## orthorhombic yttrium chromite
PBEsol results
remark: not the ground state
largest local magnetic moment (spin contribution): 2.319 Bohr magnetons
expt.: ordered moment = 2.96 μB (for Cr, 4.2 K)

## TiAl2 (P-3m1, no. 164)
RPBE results
near-Fermi-level density of states (DOS, window half-width ≈ 0.2 eV): 0.970 states/eV per atom
average vF: 3.764 10⁵ m/s

## Cd3Pb (Pm-3m, no. 221)
LDA results
remark: doubtful
near-Fermi-level density of states (DOS, window half-width ≈ 0.4 eV): 0.408 states/eV per atom

## Na3Co2O4 (C2/c)
r2SCAN results
maximum magnetic moment on an individual atom: 2.50 Bohr magnetons
saturation magnetisation μ_0M_s: 0.00 T
ferromagnetic stabilization energy relative to the lowest competing magnetic order: -102 meV per magnetic atom

## Sb2C4O3 (P-3, no. 147)
r2SCAN+rVV10 results
calculated density: 3.83 g/cc
energy relative to competing phases: 106 meV/atom
atomization energy per atom: 5.70 eV atom⁻¹
N(EF): 0.00 per eV per atom

## K3P (P63/mmc)
HSE06 results
calculated minimum direct band gap: 0.95 eV

## Rb2PoI6 (I4/m, no. 87)
r2SCAN+rVV10 results
E_form: -0.95 eV atom⁻¹

## CdCl2-type cadmium bromide (R-3m, no. 166)
r2SCAN+D4 results
calculated bandgap energy: 3.46 eV
expt.: band gap = 4.5 eV